At the r²SCAN+rVV10 level, hexagonal Eu2SnCl6 [No. 189] (remark: the magnetic order is undecided) shows a net moment of 14.00 μB/formula unit.
At the r²SCAN+rVV10 level, tetragonal AgBSe2 [No. 122] shows a net moment of 0.00 μB/formula unit.
According to DFT-r2SCAN, hexagonal EuOs3B2 [No. 191] has a net moment of 5.82 μB/formula unit.
At the r²SCAN+rVV10 level, trigonal V2WSe4S2 [No. 156] shows a net moment of 0.00 μB/formula unit.
At the DFT-HSE06 level, NaMgP [P4/nmm] shows a net moment of 0.00 μB/formula unit.
At the DFT-r2SCAN level, Ca3N2 [C2/m] shows a net moment of 0.00 μB/formula unit.
At the DFT-HSE06 level, trigonal CrBr2 [No. 164] (remark: another spin order may be lower) shows a net moment of 4.00 μB/formula unit.
At the rSCAN level, TiCo6Ge3Si3 [P6mm] (remark: another spin order may be lower) shows a net moment of 0.76 μB/formula unit.
At the DFT-r2SCAN level, monoclinic Li2Ni3AlO6 [No. 5] shows a net moment of 0.00 μB/formula unit.
At the r²SCAN+U level, LiVOF3 [P21] (remark: the magnetic order is undecided) shows a net moment of 1.00 μB/formula unit.
According to r²SCAN+rVV10, monoclinic ZnSiSbAs [No. 9] has a net moment of 0.00 μB/formula unit.
According to DFT-HSE06, monoclinic Nb3VO8 [No. 8] has a net moment of 0.00 μB/formula unit.
At the DFT-r2SCAN level, tetragonal SrMgGa [No. 129] shows a net moment of 0.00 μB/formula unit.
At the DFT-r2SCAN level, orthorhombic MgGaH5 [No. 62] shows a net moment of 0.00 μB/formula unit.
According to DFT-HSE06, double perovskite La2NiPtO6 (remark: other calculations of this phase find no net moment) has a net moment of 2.0 μB/formula unit.
According to r²SCAN+rVV10, trigonal HfTi4Te10 [No. 164] has a net moment of 0.00 μB/formula unit.
According to r²SCAN+rVV10, rhombohedral LiAsF6 [No. 148] has a net moment of 0.00 μB/formula unit.
According to DFT (LDA), PdCrO2 delafossite (remark: in its own antiferromagnetic order) has a net moment of 0.00 μB/formula unit.
According to DFT-r2SCAN, rhombohedral Ag2Cr3SbO8 [No. 166] has a net moment of 0.00 μB/formula unit.
At the DFT-r2SCAN level, Cr3Co [Pm-3n] shows a net moment of 2.64 μB/formula unit.
At the DFT-r2SCAN level, orthorhombic Sc5Ta [No. 38] shows a net moment of 1.39 μB/formula unit.
According to DFT-r2SCAN, orthorhombic CeNi2Al5 [No. 71] has a net moment of 0.00 μB/formula unit.
According to r²SCAN+rVV10, monoclinic Cs2NaAcI6 [No. 12] has a net moment of 0.00 μB/formula unit.
According to r²SCAN+rVV10, trigonal Li2Ca3Zn2P4 [No. 164] has a net moment of 0.00 μB/formula unit.
At the DFT-PBE level, tetragonal Zr2Be [No. 139] shows a net moment of 0.00 μB/formula unit.
According to PBE+U, FeTl2F8 [P21/c] (remark: another spin order may be lower) has a net moment of 4.8 μB/formula unit.
According to BLYP, orthorhombic CuGeO3 [No. 51] (remark: it relaxed far from the starting structure; in its own antiferromagnetic order) has a net moment of 0.00 μB/formula unit.
According to DFT-r2SCAN, tetragonal BaCrRuH6 [No. 131] has a net moment of 0.00 μB/formula unit.
According to DFT-r2SCAN, orthorhombic LaCoNi [No. 74] (remark: other calculations of this phase find no net moment) has a net moment of 1.0 μB/formula unit.
At the r²SCAN+U level, Cu2WReO6 [R-3] shows a net moment of 0.00 μB/formula unit.
According to DFT-r2SCAN, orthorhombic Li12O5(O2) [No. 65] has a net moment of 0.00 μB/formula unit.
According to DFT-r2SCAN, NbF3 [Pm-3m] has a net moment of 2.0 μB/formula unit.